[PET-MAD-S 1.6 (machine-learned potential)] strontium zinc telluride SrZn5Te6 (space group C2/m): unit cell volume (Z = 2) = 652.6 Å³
[SOGGA] lutetium copper silicide LuCuSi (space group P63/mmc): cell volume (Z = 2) = 100.5 Å³
[MACE-MPA-0 (machine-learned potential)] Nb3Co2Cu (space group P-3m1): unit cell volume (Z = 1) = 87.25 Å³
[r2SCAN+rVV10] TiAs2S5 (space group C2): volume of the unit cell (Z = 2) = 346.1 Å³
[GGA-PBEsol] NiGaGe (space group P4/nmm): volume of the conventional unit cell = 86.11 Å³, number of formula units Z = 2
[optPBE-vdW] SiTeS (space group Ima2): cell volume (Z = 4) = 384.5 Å³
[r2SCAN meta-GGA] zinc beryllium oxide Zn2BeO3 (space group P21/c): unit cell volume = 244.3 Å³, number of formula units Z = 4
[r2SCAN meta-GGA] BaTa5Ru4 (space group P4/nmm): unit cell volume (Z = 2) = 431.0 Å³
[r2SCAN meta-GGA] cubic perovskite BaO3Si (space group Pm-3m): unit cell volume = 54.45 Å³, number of formula units Z = 1, volume per atom = 10.89 Å³
[r2SCAN meta-GGA] Mg11Ga18S36 (space group P1): unit cell volume = 1517 Å³, number of atoms in the cell = 65
[optPBE-vdW] strontium tin oxide Sr4SnO6 (space group R-3c): unit cell volume (hexagonal axes) = 1055 Å³, number of formula units Z = 6, volume per atom = 15.98 Å³
[r2SCAN meta-GGA] PSe5Zr4 (space group C2/m): volume of the conventional unit cell (Z = 2) = 464.3 Å³, volume per atom = 23.21 Å³
[SevenNet-l3i5 (machine-learned potential)] titanium chromium nitride TiCrN2 (space group P-6m2): volume of the unit cell (Z = 1) = 42.66 Å³
[r2SCAN meta-GGA] Ge4HfNb4Ti2Zr (space group Amm2): unit-cell volume = 425.3 Å³, number of formula units Z = 2, volume per atom = 17.72 Å³
[GGA-PBEsol] ordered Mg0.5Cd0.5S (space group R3m): cell volume (hexagonal axes, 12 atoms) = 283.7 Å³
[HSE06 hybrid DFT] Al2AsS (space group P-3m1): unit-cell volume = 188.7 Å³, number of formula units Z = 2